{"compound": "LiPdH", "space_group": "#123", "system": "(110) surface plane, 3.9 Å film", "method": "r2SCAN", "z_max − z_min of the slab's atomic positions [Å]": 2.499, "min. internuclear distance [Å]": 1.961}